Computed values

At the r2SCAN, for the best-conducting or the mean polarisation level, tetragonal niobium ruthenium boride (Nb2RuB2) [#128] (remark: above a zero of ε1 at 1.10 eV that is too damped to count) shows a lowest plasmon energy (best-conducting or mean polarization) of 23.57 eV.
At the r2SCAN, for the best-conducting or the mean polarisation level, β-USi2 [P6/mmm] (remark: above a zero of ε1 at 0.88 eV that is too damped to count) shows a lowest plasmon energy (best-conducting or mean polarization) of 16.60 eV.
At the r2SCAN, for the best-conducting or the mean polarisation level, cubic niobium nickel silicide (Nb6Ni16Si7) [#225] (remark: above a zero of ε1 at 1.09 eV that is too damped to count) shows a lowest plasmon energy (best-conducting or mean polarization) of 20.20 eV.